DFT results

crystal  symmetry  case  functional  result
Au-Zn-Bi compound Au2ZnBi  P21/m, #11  -  r2SCAN  convex hull distance ΔE_hull 47 meV atom⁻¹; cohesive energy 2.74 eV/atom; total DOS at the Fermi energy 0.33 per eV per atom; bare Sommerfeld coefficient 3.12 mJ/(mol K²); ρ_calc 13.61 g cm⁻³; ΔH_f (incl. SOC) -0.058 eV/atom
BaCrPO6  P312, #149  -  PBEsol+DMFT  coefficient of the T-linear term in the electronic heat capacity 49.230 mJ/(mol K²)
Zr-Co-Al compound ZrCo2Al  P4/mmm, #123  ordered P4/mmm structure with 33% unlike-atom pairs  PBEsol+DMFT  coefficient of the T-linear term in the electronic heat capacity 9.216 mJ/(mol K²)
C32H16CuF12N8Sb2  P-1, #2  -  r²SCAN+rVV10  convex hull distance ΔE_hull 233 meV atom⁻¹; cohesive energy 5.30 eV/atom; total DOS at the Fermi energy 0.11 per eV per atom; bare Sommerfeld coefficient 18.5 mJ/(mol K²); ρ_calc 2.24 g cm⁻³; ΔH_f (incl. SOC) -0.467 eV/atom